First-principles data

1. ordered InAs0.2Sb0.8 in I-4, tetragonal: GGA-PBEsol (remark: without LO-TO splitting) highest Γ-point phonon frequency 203 cm⁻¹